Task: estimate the py-sc-fermi, on r2SCAN's energies with HSE06's band edges result for As₂O₅ (diarsenic pentoxide) (P4₁2₁2).
Answer: Fermi level position above the valence band edge at 700 K 1.78 eV and log10 of the free hole concentration in cm⁻³ at 700 K 8.2